First-principles data

Calculations on rhombohedral CO₃S₃Sc₈ (R3̄m) with r2SCAN yield a width of hyperbolic range of 0.00 eV and a mean interband ε2 from 800 to 2500 nm of 29.
With HSE06 + spin-orbit coupling, we obtain for n-type carriers in cubic strontium polonide (Fm3̄m) a Seebeck coefficient at 300 K (doping 1e+18 per cm³) of -472 μV/K, a Seebeck coefficient at 300 K (doping 1e+19 per cm³) of -277 μV/K, a Seebeck coefficient at 300 K (doping 1e+20 per cm³) of -108 μV/K and a Seebeck coefficient at 300 K (doping 1e+21 per cm³) of -28 μV/K.